First-principles data

compound; symmetry; theory; result
Al2PSb; I-42d; HSE; volume of the unit cell (16 atoms) 391.7 Å³
PtAuTe4; C2/m; r2SCAN+rVV10; unit cell volume (Z = 2) 306.0 Å³
barium strontium ruthenium oxide BaSr2Ru3O9; Cmmm, No. 65; GGA-PBE; cell volume V (30 atoms) 381.5 Å³
SrRhPb3 intermetallic; I4mm, No. 107; GGA-PBEsol; "unit cell volume 277.9 Å³; number of atoms in the cell 10; volume per atom 27.79 Å³"